DFT results

[MACE-MPA-0+D3(BJ) (machine-learned potential)] Ga2SSeTe (Cc): volume of the conventional unit cell = 519.7 Å³, number of formula units Z = 4
[rVV10] TeAsCl (Cmc2₁): volume of the conventional unit cell = 331.5 Å³, number of formula units Z = 4